Calculated properties

crystal, symmetry, functional, switching barrier upper bound [meV/atom], polar well depth upper bound [meV/atom], ideal switching field upper bound [MV/cm], non-polar reference's energy above the crystal [meV/atom]
Ca4OCl6, "P63mc, #186", r2SCAN, 169, 169, 296, 169